DFT results

With DFT (r2SCAN), we obtain for HfNb3O8 in Pmmm a cell volume of 143.9 Å³ and a number of atoms in the cell of 12.

With DFT-PBEsol, we obtain for BaNiSb in P213, cubic a cell volume (Z = 4) of 317.8 Å³ and a volume per atom of 26.48 Å³.

With DFT (r2SCAN), we obtain for Zn2SiGeN4 in Pc, monoclinic a cell volume of 173.2 Å³ and a number of formula units Z of 2.

With DFT-PBEsol, we obtain for Sr4Nb3SbO14 in Cm, monoclinic a cell volume of 611.1 Å³, a number of formula units Z of 2 and a volume per atom of 13.89 Å³.

Calculations on SrPrVO4 in I4mm, tetragonal with hybrid DFT (HSE06) yield a cell volume of 186.1 Å³, a number of formula units Z of 2 and a volume per atom of 13.29 Å³.

With MACE-MPA-0 (machine-learned potential), we obtain for TiPt3SiGe in P-6m2, hexagonal a cell volume of 91.11 Å³ and a number of formula units Z of 1.

Calculations on face-centered cubic Rh with r2SCAN+rVV10 yield a cell volume (4 atoms) of 54.32 Å³.

With SCAN+rVV10, we obtain for YTeI in Pmmn, orthorhombic a cell volume of 230.5 Å³, a number of formula units Z of 2 and a volume per atom of 38.42 Å³.

With hybrid DFT (HSE06), we obtain for Mg2Hg2STe3 in P3m1, trigonal a cell volume (8 atoms) of 255.8 Å³.

Calculations on SnSiO4 in I-4, tetragonal with PBE+D3(BJ) yield a cell volume of 207.2 Å³ and a number of formula units Z of 2.

Calculations on HgGe2ZnTe4 in C2/m, monoclinic with DFT-PBEsol yield a cell volume of 401.8 Å³, a number of formula units Z of 2 and a volume per atom of 25.11 Å³.

With r2SCAN+rVV10, we obtain for LiH4F5 in I4/m, tetragonal a cell volume of 162.6 Å³ and a number of formula units Z of 2.

Calculations on CaICl in Pnma, orthorhombic with r2SCAN+rVV10 yield a cell volume of 410.3 Å³ and a number of atoms in the cell of 12.

Calculations on cubic perovskite CsCaH3 with PET-OMat-S+D3(BJ) (machine-learned potential) yield a cell volume (Z = 1) of 95.08 Å³ and a volume per atom of 19.02 Å³.

With DFT (r2SCAN), we obtain for Cu4SiS4 in P21/c, monoclinic a cell volume of 1212 Å³, a number of formula units Z of 8 and a volume per atom of 16.84 Å³.

With DFT (r2SCAN), we obtain for Ba2CdBi in Fm-3m, cubic a cell volume (16 atoms) of 621.8 Å³.